With r2SCAN with HSE06 band edges, we obtain for a Sr vacancy defect in CaFNSr (#160) a zero phonon line (electron capture at charge -1) of 1.67 eV, a relaxation energy (electron capture at charge -1) of 0.66 eV, a mean phonon energy (electron capture at charge -1) of 40 meV, a lower bound on the Huang Rhys factor (electron capture at charge -1) of 16.3, a classical barrier to nonradiative capture (electron capture at charge -1) of 0.39 eV and an emission peak if radiative (electron capture at charge -1) of 1.01 eV.
With r2SCAN+rVV10, we obtain for AsIn3S3(12-32) (#160) (remark: perhaps lowered by a distortion) a surface energy of 0.34 J/m².
With r2SCAN+rVV10, we obtain for HgGa2SnCl8 (R-3m) a nearest neighbours (Ga–Cl) of 2.15 Å, a nearest neighbours (Sn–Cl) of 2.93 Å and a nearest neighbours (Hg–Cl) of 3.34 Å.
With r2SCAN meta-GGA, we obtain for the (110) surface of GeSiC (I41md) (14.2 Å film) a mean distance to the nearest neighbour of 1.924 Å, a distance between the film's outermost nuclei of 13.40 Å and a shortest distance between two atoms of 1.747 Å.
Calculations on O14P4Pd3Tl2 (#74) with r2SCAN meta-GGA yield a mean Bader basin volume (Tl) of 30.7 Å³, a mean Bader basin volume (Pd) of 18.9 Å³, a mean Bader basin volume (P) of 2.9 Å³ and a mean Bader basin volume (O) of 15.8 Å³.
Calculations on C22H44N2O4 (#2) with r2SCAN+rVV10 yield a field gradient Vzz (N) of -8.67 ×10²¹ V/m², a field gradient's asymmetry (N) of 0.27, a quadrupole coupling size (N) of 4.28 MHz and a highest NQR line (N) of 3.50 MHz.
Calculations on CuGa5S8 (#111) with r2SCAN with spin–orbit coupling yield a undoped conductivity over relaxation time (900 K) of 0.0024 ×10¹⁸ per Ω m s.
With r2SCAN meta-GGA, we obtain for perovskite-type BRh3Tm a field gradient Vzz (Tm) of 0.00 ×10²¹ V/m², a field gradient Vzz (Rh) of -3.74 ×10²¹ V/m², a field gradient's asymmetry (Rh) of 0.00 and a field gradient Vzz (B) of 0.00 ×10²¹ V/m².
With r2SCAN meta-GGA, we obtain for Co3PbSn5 (C2/m) (remark: with spin-orbit coupling) an energy above competing phases of 123 meV/atom.
Calculations on Sc3SiTe2 (C2/m) with r2SCAN meta-GGA yield an electrons per atom (filled shells, Sc 3d) of 1.8, a band centre from the Fermi level (filled shells, Sc 3d) of -2.63 eV, an electrons per atom (filled shells, Si 3p) of 3.5, a band centre from the Fermi level (filled shells, Si 3p) of -2.16 eV, an electrons per atom (filled shells, Te 5s) of 1.7 and a band centre from the Fermi level (filled shells, Te 5s) of -12.38 eV.
Calculations on HgPbS (#156) with MS0 yield a hole mass (harmonic mean over directions) of 0.654 m_e.
With r2SCAN+rVV10, we obtain for amorphous 31.5La2O3·46.2ZrO2·22.3Ta2O5 (remark: a learned potential made the glass) a density of 6.74 g/cm³.
Calculations on a Cu atom occupying a Zn lattice site in H4Rb2Zn (#62) (assuming phase equilibrium with the bulk decomposition products) with r2SCAN with HSE06 band edges yield a formation energy with Fermi level in mid gap of 1.80 eV.
With r2SCAN meta-GGA, we obtain for AgSe8V4 (#12) a nearest neighbours (V–Se) of 2.44 Å and a nearest neighbours (Ag–Se) of 2.71 Å.
With r2SCAN+rVV10, we obtain for I7Li (#2) a nearest neighbours (Li–I) of 2.71 Å and a nearest neighbours (I–I) of 2.80 Å.
With r2SCAN+rVV10, we obtain for Bi2La4O (#139) a mean interband ε2 from 800 to 2500 nm of 22.
Calculations on Li(100) grown on NdCd(100) with r2SCAN+rVV10 yield a work of separation of 1.48 J/m², a shortest distance across of 2.61 Å and a contact potential of -0.942 eV.
Calculations on Al6CaCu (#123) with r2SCAN meta-GGA yield a mean Bader charge (Ca) of 1.35 e, a mean Bader charge (Cu) of -2.81 e and a mean Bader charge (Al) of 0.24 e.
Calculations on BiGaIn2S6(20-1) (#11) (S termination above BiS) with r2SCAN+rVV10 yield a filled surface states above valence top of 0.54 eV, an empty surface states below conduction bottom of 0.44 eV and a tensile surface stress averaged over directions of 0.2 N/m.
Calculations on F5HPb2 (#63) with r2SCAN+rVV10 yield a mean Bader charge (Pb) of 1.61 e, a mean Bader charge (H) of 0.74 e and a mean Bader charge (F) of -0.79 e.
With r2SCAN meta-GGA, we obtain for raspite-type O4PbW an elastic constant (C11) of 74.3 GPa, an elastic constant (C12) of 40.7 GPa, an elastic constant (C13) of 42.2 GPa, an elastic constant (C22) of 120 GPa, an elastic constant (C23) of 36.9 GPa and an elastic constant (C33) of 113 GPa.
With rev-vdW-DF2, we obtain for an isolated sheet of BiI2S2Sb (#31) (1 layer thick) a cleavage energy of 0.41 J/m².
Calculations on SrBe3O4 (P-62c) with r2SCAN meta-GGA (remark: signs depend on the cell's orientation) yield an ions' part of the Pockels coefficient (r11) of 0.11 pm/V.
With r2SCAN shifted to the HSE06 gap with spin–orbit coupling, we obtain for Cl2I3Na2Rb3 (#139) an onset of direct absorption at 1 per μm of 4.52 eV, a calculated onset above band gap of 0.08 eV, an onset of direct absorption at 10 per μm of 5.63 eV, a direct absorption at 589 nm of 0.00 per μm and an efficiency of an ideal solar cell 0.5 μm thick by direct absorption of 0.0 %.